Crystal  Symmetry  Functional  Result
In2SiGeO7  Imma  MACE-MPA-0 (machine-learned potential)  unit cell volume 457.4 Å³; number of formula units Z 4
Zr5NbC6  C2/m  DFT-LDA  unit cell volume 292.3 Å³; number of formula units Z 2
Zr3NbC2N2  R-3m  DFT (r2SCAN)  unit cell volume (hexagonal axes, 24 atoms) 290.2 Å³; volume per atom 12.09 Å³
BaAuSi2Ge  I4mm  DFT (r2SCAN)  unit cell volume (10 atoms) 215.1 Å³; volume per atom 21.51 Å³
Y2CF2  P-3m1  PET-MAD-S 1.6 (machine-learned potential)  unit cell volume 74.10 Å³; number of formula units Z 1; volume per atom 14.82 Å³
MgZnBe2Te4  C2221  r²SCAN+rVV10  unit cell volume 878.4 Å³; number of formula units Z 4
Y3Au3Ag3In2Ga  Imm2  DFT (PBEsol)  unit cell volume (Z = 2) 477.0 Å³
TaFeBa2O6  Fm-3m  DFT (PBEsol)  unit cell volume (Z = 4) 528.9 Å³